Compound & Space group & System & Functional & Magnetization M [μB per atom] \\
\hline
Hg3MoO4 & C2/c & - & r²SCAN+rVV10 & 0.00 \\
cubic GaCoRuTa & F$\bar{4}$3m, No. 216 & +2% biaxial strain parallel to (111), zero out-of-plane strain & HISS & 0.25 \\
orthorhombic MoSiO$_5$ & Pnma, No. 62 & - & r²SCAN+rVV10 & 0.00 \\
LaYIn4 & P6/mmm & - & r²SCAN & 0.00 \\
triclinic Np$_2$NaF$_8$ & P$\bar{1}$, No. 2 & - & r²SCAN+U & 0.64 \\
HfFeCo & Imma & - & r²SCAN & 0.97 \\
rhombohedral Pu$_7$O$_{12}$ & R$\bar{3}$, No. 148 & - & r²SCAN+U & 1.68 \\
cubic rubidium hexachlorotechnetate(IV) (Rb$_2$TcCl$_6$) & Fm$\bar{3}$m, No. 225 & - & r²SCAN+rVV10 & 0.00 \\